First-principles data

| Crystal | Symmetry | Functional | Result |
|---|---|---|---|
| Li6BeSiN4 | I-4 | DFT-r2SCAN | unit cell volume 190.1 Å³; number of formula units Z 2 |
| LaRhGe | Pnma, orthorhombic | DFT-r2SCAN | unit cell volume (Z = 4) 245.0 Å³; volume per atom 20.42 Å³ |
| K3AgO2 | Ibam | DFT-r2SCAN | unit cell volume 488.2 Å³; number of formula units Z 4 |
| ZnO | - | BLYP | unit cell volume 50.69 Å³; number of formula units Z 2; volume per atom 12.67 Å³ |
| K2Te5 | C2/m, monoclinic | DFT-r2SCAN | unit cell volume (14 atoms) 531.7 Å³ |
| LiHAt | C2/m, monoclinic | r2SCAN+rVV10 | unit cell volume (Z = 4) 327.1 Å³ |
| ordered ZnS0.8Se0.2 | Cm, monoclinic | DFT-PBEsol | unit cell volume (20 atoms) 396.7 Å³; volume per atom 19.83 Å³ |
| AlB7P8 | P-6m2 | GFN1-xTB (tight binding) | unit cell volume 274.5 Å³; number of atoms in the cell 16 |
| LuU2SbO4 | P4/mmm, tetragonal | DFT-r2SCAN | unit cell volume (8 atoms) 132.3 Å³ |
| Mn17Si2C4 | P21/m, monoclinic | DFT-r2SCAN | unit cell volume 518.4 Å³; number of formula units Z 2 |
| Ca3Mg2Ag | P4/mmm, tetragonal | PET-OMat-S (machine-learned potential) | unit cell volume (Z = 1) 175.8 Å³ |
| Pb2SnTiO6 | Fm-3m, cubic | DFT-PBEsol | unit cell volume 511.4 Å³; number of formula units Z 4; volume per atom 12.78 Å³ |